Within DFT (r2SCAN), Ni$_{11}$Be$_{9}$ in #12 is found to have a magnetization M of 0.00 Bohr magnetons per atom. CaNi2P2 in I4/mmm was studied in DFT (r2SCAN), where its magnetization M equals 0.00 Bohr magnetons per atom. Within hybrid DFT (HSE06), LuHfTaO6 in Pmn21 is found to have a magnetization M of 0.00 Bohr magnetons per atom. Within DFT (r2SCAN), GeTa3Se6 in P63/mcm is found to have a magnetization M of 0.00 Bohr magnetons per atom. TlBO3 in Pnma was studied in r²SCANh, where its magnetization M equals 0.00 Bohr magnetons per atom. Within r²SCAN+rVV10, LaSnI in P4/nmm is found to have a magnetization M of 0.00 Bohr magnetons per atom. Within DFT (r2SCAN), Ti2SiO6 in P42/mnm is found to have a magnetization M of 0.00 Bohr magnetons per atom. WPtIn$_{4}$ in #22 was studied in r²SCAN+rVV10, where its magnetization M equals 0.00 Bohr magnetons per atom. Within DFT (PBE), CsCoMnO$_{4}$ in #82 is found to have a magnetization M of 0.14 Bohr magnetons per atom. TaI$_{3}$Br in #8 was studied in r²SCAN+rVV10, where its magnetization M equals 0.00 Bohr magnetons per atom. zinc aluminum selenide in #82 was studied in vdW-DF-cx, where its magnetization M equals 0.00 Bohr magnetons per atom. LiBa3Tb8Pd4O20 in P1 was studied in DFT (r2SCAN) (remark: 4f moments left out; the magnetic order is undecided), where its magnetization M equals 0.03 Bohr magnetons per atom. indium monobismuthide in #129 was studied in DFT-LDA, where its magnetization M equals 0.00 Bohr magnetons per atom. β-gallium monosulfide was studied in r²SCAN+D4, where its magnetization M equals 0.00 Bohr magnetons per atom. Ba$_{2}$SrWO$_{6}$ in #14 was studied in DFT (r2SCAN), where its magnetization M equals 0.00 Bohr magnetons per atom. Within DFT (r2SCAN), LiReGa$_{2}$ in #225 is found to have a magnetization M of 0.00 Bohr magnetons per atom. Within r²SCAN+rVV10, KAsSe$_{2}$ in #40 is found to have a magnetization M of 0.00 Bohr magnetons per atom. LiCoS$_{2}$ in #122 was studied in DFT (r2SCAN), where its magnetization M equals 0.03 Bohr magnetons per atom. Mg$_{3}$Pd$_{4}$Tl in #229 was studied in DFT (r2SCAN), where its magnetization M equals 0.00 Bohr magnetons per atom. Within DFT (r2SCAN), Ba2Ge2HF in R3m is found to have a magnetization M of 0.00 Bohr magnetons per atom. Within r²SCAN+rVV10, Rb$_{4}$Sn$_{3}$I$_{12}$ in #148 is found to have a magnetization M of 0.00 Bohr magnetons per atom. La$_{2}$Ni$_{8}$Zn$_{9}$ in #166 was studied in DFT (r2SCAN), where its magnetization M equals 0.00 Bohr magnetons per atom. WReTe$_{2}$ in #174 was studied in r²SCAN+rVV10 (remark: the magnetic order is undecided), where its magnetization M equals 0.05 Bohr magnetons per atom. Within r²SCAN+rVV10, K$_{3}$Mg$_{2}$B$_{11}$P$_{14}$ in #4 is found to have a magnetization M of 0.00 Bohr magnetons per atom.